SnNb2Ta (No. 40) was studied in DFT-r2SCAN, where its colour CIELAB (L*) equals 79, its colour CIELAB (a*) equals 0.00, its colour CIELAB (b*) equals 3 and its colour CIELAB (C*) equals 3. PdMoNb14 (No. 123) was studied in DFT-r2SCAN, where its colour CIELAB (L*) equals 84, its colour CIELAB (a*) equals 1, its colour CIELAB (b*) equals 6 and its colour CIELAB (C*) equals 6. CoLaC2 (No. 38) was studied in DFT-r2SCAN, where its colour CIELAB (L*) equals 71, its colour CIELAB (a*) equals -2, its colour CIELAB (b*) equals 0.00 and its colour CIELAB (C*) equals 2. Within r2SCAN+rVV10, Ag3Te2 (No. 99) is found to have a colour CIELAB (L*) of 59, a colour CIELAB (a*) of -4, a colour CIELAB (b*) of -10 and a colour CIELAB (C*) of 11. Ni3Ge2S2 (No. 166) was studied in DFT-r2SCAN, where its colour CIELAB (L*) equals 76, its colour CIELAB (a*) equals 1, its colour CIELAB (b*) equals 3 and its colour CIELAB (C*) equals 4. CuZr2Sc (No. 71) was studied in DFT-r2SCAN, where its colour CIELAB (L*) equals 79, its colour CIELAB (a*) equals 0.00, its colour CIELAB (b*) equals 1 and its colour CIELAB (C*) equals 1. Within DFT-r2SCAN, AlNbB4 (No. 191) is found to have a colour CIELAB (L*) of 77, a colour CIELAB (a*) of 2, a colour CIELAB (b*) of 1 and a colour CIELAB (C*) of 2. InYSi (No. 63) was studied in DFT-r2SCAN, where its colour CIELAB (L*) equals 80, its colour CIELAB (a*) equals 0.00, its colour CIELAB (b*) equals 4 and its colour CIELAB (C*) equals 4. Cu2La2AsO2Se (No. 99) was studied in DFT-r2SCAN, where its colour CIELAB (L*) equals 54, its colour CIELAB (a*) equals -4, its colour CIELAB (b*) equals -5 and its colour CIELAB (C*) equals 6. AlCu2Ni5 (No. 139) was studied in DFT-r2SCAN, where its colour CIELAB (L*) equals 85, its colour CIELAB (a*) equals -1, its colour CIELAB (b*) equals 4 and its colour CIELAB (C*) equals 4. Within DFT-r2SCAN, Pd3BaSi2 (No. 191) is found to have a colour CIELAB (L*) of 75, a colour CIELAB (a*) of -3, a colour CIELAB (b*) of 14 and a colour CIELAB (C*) of 14. Al3Mg (No. 194) was studied in DFT-r2SCAN, where its colour CIELAB (L*) equals 96, its colour CIELAB (a*) equals 0.00, its colour CIELAB (b*) equals 0.00 and its colour CIELAB (C*) equals 0.00. ScFe3Si2 (P6/mmm) was studied in DFT-r2SCAN, where its colour CIELAB (L*) equals 78, its colour CIELAB (a*) equals 4, its colour CIELAB (b*) equals 3 and its colour CIELAB (C*) equals 5. Within DFT-r2SCAN, Au5RuLa6 (No. 71) is found to have a colour CIELAB (L*) of 82, a colour CIELAB (a*) of -4, a colour CIELAB (b*) of 10 and a colour CIELAB (C*) of 11. Mg2Pt5Sb (Pbam) was studied in DFT-r2SCAN, where its colour CIELAB (L*) equals 85, its colour CIELAB (a*) equals -1, its colour CIELAB (b*) equals 6 and its colour CIELAB (C*) equals 6. CaMgPb (Pnma) was studied in DFT-r2SCAN, where its colour CIELAB (L*) equals 83, its colour CIELAB (a*) equals -4, its colour CIELAB (b*) equals -1 and its colour CIELAB (C*) equals 4.